Computed values

With HSE, we obtain for Cd1 Cr4 Mg1 Se8 in F-43m, No. 216 a calculated min. direct gap of 1.93 eV.
Calculations on Mg3 O12 Si4 in Cc, No. 9 with r²SCAN+rVV10 yield a calculated min. direct gap of 3.77 eV.
Calculations on K2Ni(C4O2S2)2·2H2O in P2_1/c, No. 14 with HSE yield a calculated min. direct gap of 2.65 eV and a calculated electronic band gap Eg with SOC included of 2.63 eV.
Calculations on Br8 Na3 Ni1 Tl3 in R-3m, No. 166 with HSE yield a calculated min. direct gap of 3.02 eV and a calculated electronic band gap Eg with SOC included of 2.83 eV.
Calculations on Li2 N4 Pu1 Sr2 in C2/m, No. 12 with r²SCAN yield a calculated min. direct gap of 0.44 eV and a calculated electronic band gap Eg with SOC included of 0.39 eV.
Calculations on Mg1 Se2 Tl2 in R-3m, No. 166 with HSE yield a calculated min. direct gap of 1.58 eV.
Calculations on Ba2LaRuO6 in R-3 with GW (G0W0@r²SCAN) yield a calculated min. direct gap of 2.32 eV, a QP renormalization factor Z_VBM of 0.73 and a CBM quasiparticle weight Z of 0.74.
Calculations on BaZrSi3O9 in P-6c2 with HSE yield a calculated min. direct gap of 6.58 eV and a calculated electronic band gap Eg with SOC included of 6.52 eV.